Computed values

cubic LiScAuGa (F-43m, No. 216) was studied in DFT-PBEsol, where its unit cell volume equals 254.1 Å³ and its number of atoms in the cell equals 16.
Mo4S5Se3 (P3m1) was studied in GFN1-xTB (tight binding) (remark: doubtful: it relaxed to a cell whose proportions differ from the given one's by over 8%), where its unit cell volume (12 atoms) equals 224.5 Å³.